First-principles data

Calculations on a F_O center in ZrSiO4 in I41/amd, tetragonal with r2SCAN with HSE06 band edges yield an unpaired-spin count for q = +1 of 0.00, an unpaired-spin count for q = 0 of 1 and an unpaired-spin count for q = -1 of 0.00.
With r²SCAN, we obtain for SnCu3O4 in Pmm2 an average DOS within approximately ±0.4 eV of the Fermi level of 0.512 states/eV per atom, a spin polarisation of the electronic states near the Fermi level of -38.51 % and a maximum spin magnetic moment on a single atom of 0.351 Bohr magnetons.
With r²SCAN, we obtain for TlCuZrTe3 in Cmcm, orthorhombic a net magnetic moment μ of 0.00 Bohr magnetons per atom.
Calculations on Ga2AlP2Sb in P3m1, trigonal (under 3 GPa pressure) with PBEsol yield a lowest zone-center optical phonon frequency (negative if imaginary) of 46.03 cm^-1, an orientation-averaged phonon thermal conductivity at 300 K of 18.61 W/m·K, a κL (⊥ c, 300 K) of 21.93 W/m·K, a c-axis lattice thermal conductivity at 300 K of 11.96 W/m·K and an average lattice thermal conductivity of the isotopically pure crystal at 300 K of 18.92 W/m·K.
Calculations on Ti4InC2S in P-6m2, hexagonal with r²SCAN yield a Drude plasma energy ħΩ_p of 2.87 eV, a √⟨v_F²⟩ of 4.08 ×10⁵ m/s, a ρ0λ product of 25.1 ×10⁻¹⁶ Ω m², a minimum plasma frequency of 2.08 eV, a plasma frequency along the direction where it is highest of 3.19 eV and a ρλ product along the best axis of 19.8 ×10⁻¹⁶ Ω m².
With r2SCAN+U+rVV10, we obtain for FeOBr in Pca21, orthorhombic a B0 of 18 GPa.
Calculations on HfZr2NbTe8 in P2/m with r2SCAN+D3(BJ) yield a density of 6.896 g/cc, a mean nearest-neighbour distance of 2.862 Å, an a-axis length of 6.748 Å, a b-axis length of 3.894 Å, a c of 13.51 Å and a ∠(a, c) of the conventional cell of 90.01 °.
Calculations on AgCuGa2Se4 in I-42m (on the lattice of AgCuAl2Se4) with evGW0@r2SCAN yield a calculated minimum direct band gap of 0.630 eV.
With r²SCAN, we obtain for Cs3PdPb4 in Pmmn, orthorhombic a Drude plasma energy ħΩ_p of 2.02 eV, a √⟨v_F²⟩ of 4.74 ×10⁵ m/s, a ρ0λ product of 65.4 ×10⁻¹⁶ Ω m², a minimum plasma frequency of 0.16 eV, a plasma frequency along the direction where it is highest of 3.44 eV and a ρλ product along the best axis of 23.3 ×10⁻¹⁶ Ω m².
With r²SCAN, we obtain for Mn5FeAl3B6 in Amm2, orthorhombic a density of 5.59 g/cc, an energy relative to the most stable decomposition products of -1 meV/atom, a cohesive energy of 4.97 eV per atom and a density of states at the Fermi energy of 0.30 per eV per atom.
Calculations on a Zn_Mg center in ordered Mg0.25Cd0.25Zn0.5Te in I-42m, tetragonal (at the chemical potential limit most favorable to the defect) with r2SCAN+rVV10 with HSE06 band edges yield a formation energy (EF = Eg/2) of -0.04 eV.
Calculations on Ca2Rh4InSb3 in P-4m2, tetragonal with r²SCAN yield a formation energy per atom of -0.73 eV per atom.
With r2SCAN+rVV10, we obtain for NbS2I2 in C2/m, monoclinic a valence-band density-of-states effective mass of 4.6 m_e, an effective density of states for holes at T = 300 K of 2.5e+20 cm⁻³ and an E(VB) − E(VB−1) of 0.42 eV.
With r2SCAN with spin–orbit coupling, we obtain for electrons in 2H-PbI2 in P-3m1 a Seebeck coefficient S at T = 900 K and doping concentration 1e+18 cm⁻³ of -579 μV/K, a Seebeck coefficient S at T = 900 K and doping concentration 1e+19 cm⁻³ of -383 μV/K, a Seebeck coefficient S at T = 900 K and doping concentration 1e+20 cm⁻³ of -198 μV/K and a Seebeck coefficient S at T = 900 K and doping concentration 1e+21 cm⁻³ of -60 μV/K.
Calculations on C8H11FeO5 in P21/m with r2SCAN+rVV10 yield a volumetric elastic modulus of 24 GPa.
With r2SCAN+U+rVV10, we obtain for BiCu2O3 in P21/m, monoclinic a modulus of rigidity of 20 GPa and an E of 55 GPa.
With r²SCAN, we obtain for CoCuP in P4/nmm, tetragonal an imaginary part of the interband dielectric function at 0.5 eV of 25, an imaginary part of the interband dielectric function at 0.75 eV of 22, an imaginary part of the interband dielectric function at 1 eV of 19, an imaginary part of the interband dielectric function at 1.25 eV of 25, an imaginary part of the interband dielectric function at 1.5 eV of 25 and an imaginary part of the interband dielectric function at 2 eV of 15.
Calculations on the (0001) CaCO3 surface in P321, trigonal (terminated by half a layer of Ca over CO3, from the bulk band edges) with r²SCAN yield a surface ionization energy of 5.79 eV.
With PBEsol, we obtain for VCr in Pm-3m a density of 7.17 g/cc, an energy relative to the most stable decomposition products of -4 meV/atom and a density of states at the Fermi energy of 0.83 per eV per atom.
With r²SCAN, we obtain for CaPd6Ga4 in P-6m2, hexagonal (remark: metallic, and in good metals electrons carry most of the heat) a Pugh ratio (K/G) of 2.80, a speed of longitudinal sound waves of 4.74 km s⁻¹, a transverse speed of sound of 2.33 km s⁻¹, a mean acoustic wave velocity of 2.62 km s⁻¹, a θD of 308 K and a minimum lattice thermal conductivity of 0.81 W/m·K.
Calculations on hole transport in BaAg2S2 in P-3m1, trigonal with r2SCAN with spin–orbit coupling yield a Seebeck coefficient S at T = 600 K and doping concentration 1e+18 cm⁻³ of 700 μV/K, a Seebeck coefficient S at T = 600 K and doping concentration 1e+19 cm⁻³ of 502 μV/K, a Seebeck coefficient S at T = 600 K and doping concentration 1e+20 cm⁻³ of 312 μV/K and a Seebeck coefficient S at T = 600 K and doping concentration 1e+21 cm⁻³ of 157 μV/K.
Calculations on MnPtS4 in C2/m, monoclinic with r2SCAN+rVV10 yield a root-mean-square displacement of manganese atoms along a at 298 K of 0.101 Å, a r.m.s. amplitude of vibration of manganese parallel to the b axis at 298 K of 0.075 Å, a r.m.s. amplitude of thermal vibration of Mn along the c-axis at T = 298 K of 0.079 Å, a root-mean-square displacement of platinum atoms along a at 298 K of 0.088 Å, a r.m.s. amplitude of vibration of platinum parallel to the b axis at 298 K of 0.060 Å and a r.m.s. amplitude of thermal vibration of Pt along the c-axis at T = 298 K of 0.068 Å.
Calculations on Nb14MoZn in P4/mmm with r²SCAN yield a DOS(EF) of 1.07 per eV per atom.
With PBEsol, we obtain for Ta4VCrC4 in R-3m, rhombohedral an average DOS within approximately ±0.4 eV of the Fermi level of 0.509 states/eV per atom, a spin polarisation of the electronic states near the Fermi level of 30.78 % and a maximum spin magnetic moment on a single atom of 1.344 Bohr magnetons.
Calculations on Pr2SiO4Te in Pbcm, orthorhombic (for T = 300 K) with r²SCAN yield a frequency at which the normalised accumulated lattice thermal conductivity reaches 50% of 56 cm^-1 and a frequency at which the normalised accumulated lattice thermal conductivity reaches 90% of 173 cm^-1.
Calculations on ordered SnS1.5Se0.25Te0.25 in P3m1, trigonal with rev-vdW-DF2 yield an average DOS within approximately ±0.4 eV of the Fermi level of 0.199 states/eV per atom.
With r²SCAN, we obtain for MnIn2IO8 in Cmmm, orthorhombic a formation energy per atom of -1.29 eV per atom.
With HSE06, we obtain for LiCdAs in R-3m, rhombohedral a calculated energy gap of 0.59 eV.
Calculations on TlPd2Se3 in P-3m1, trigonal with r²SCAN yield a B0 of 31 GPa.
With r2SCAN+rVV10, we obtain for C12H12CuN2O6S in C2/c, monoclinic a convex hull distance ΔE_hull of 188 meV/atom, a cohesive energy of 4.96 eV per atom and a density of 1.91 g/cc.
Calculations on RhIr5 in P4/mmm, tetragonal with r²SCAN yield a volume-specific absorption cross-section σ_abs/V of a small sphere in H₂O (400–700 nm) of 6.7 μm²/μm³ and a volume-specific absorption cross-section σ_abs/V of a small sphere in H₂O (700–1350 nm) of 1.8 μm²/μm³.
Calculations on Na8Sb2Se in Immm with r2SCAN+rVV10 shifted to the HSE06 gap yield a calculated absorption threshold measured from the band-gap energy of 0.31 eV, a direct absorption edge (α = 10 μm⁻¹) of 2.37 eV, an absorption coefficient at 589 nm from direct transitions of 7.5 per μm and an ideal PCE at 0.5 μm absorber thickness (direct transitions only) of 23.4 %.